formula	symmetry	functional	result
SbS$_2$	C2/m	LDA	cell volume V 283.4 Å³; number of atoms in the cell 12
Se	C2/m	PBE+D3(BJ)	cell volume V (6 atoms) 131.7 Å³; volume per atom 21.95 Å³
BaAuAgSn$_2$	F222	HISS+SOC	cell volume V (Z = 4) 529.8 Å³
ThNi$_4$Pt	Cmmm	r2SCAN	cell volume V (Z = 2) 175.4 Å³
delta-Pd$_2$Al$_3$	P$\bar{3}$m1	EAM (force field)	cell volume V 88.51 Å³; number of formula units Z 1
MgCd$_2$Te$_3$	Cc	r2SCAN+rVV10	cell volume V 820.1 Å³; number of atoms in the cell 24; volume per atom 34.17 Å³
KCuThS$_3$	Cmcm	HSE06	cell volume V (Z = 4) 609.8 Å³
Ba$_2$Ca$_2$Ag$_4$TeS$_3$F$_4$	I4mm	r2SCAN	cell volume V (32 atoms) 645.3 Å³; volume per atom 20.17 Å³
Ti$_4$FeGeSb$_2$	I4/mcm	r2SCAN	cell volume V (Z = 4) 542.1 Å³
Sr$_3$In$_4$Al$_2$	Cm	r2SCAN	cell volume V (Z = 4) 1014 Å³; volume per atom 28.18 Å³
Ca$_3$TaO$_6$	C2/m	r2SCAN	cell volume V (Z = 2) 273.0 Å³
Cu$_3$SCl$_2$	Imm2	r2SCAN	cell volume V (Z = 2) 226.4 Å³
Cu$_2$HgSiS$_2$Se$_2$	P1	PBEsol	cell volume V 164.0 Å³; number of formula units Z 1
Pm$_2$InTe	Cmcm	r2SCAN+rVV10	cell volume V 487.2 Å³; number of atoms in the cell 16
MgSiPBi	I2$_1$2$_1$2$_1$	HSE06	cell volume V (Z = 4) 414.7 Å³; volume per atom 25.92 Å³
InSb$_2$S$_4$F	C2/m	SevenNet-0+D3(BJ) (machine-learned potential)	cell volume V (Z = 4) 703.6 Å³; volume per atom 21.99 Å³